First-principles data

## La2MnNi3Ge4 in P-4m2
r2SCAN meta-GGA results
formation energy: -0.7 eV per atom

## VWNi6 in Pmm2
r2SCAN meta-GGA results
formation energy: -0.1 eV per atom

## Rb7NaBe2O6 in P-1
r2SCAN meta-GGA results
formation energy: -1.7 eV per atom

## Mg2Cd2S3Te in R3m
vdW-DF-C09 results
formation energy: -1.0 eV per atom

## Ag2InGaSeTe3 in P1
LAK results
remark: doubtful: it includes the strain energy of another functional's geometry
formation energy: -0.4 eV per atom

## Rb3KZn2Pb2 in Pm
r2SCAN meta-GGA results
formation energy: -0.2 eV per atom

## PtCu3Al4 in P4/mmm
r²SCAN+rVV10 results
formation energy: -0.4 eV per atom

## BaSrAg10 in Pmmm
r2SCAN meta-GGA results
formation energy: -0.2 eV per atom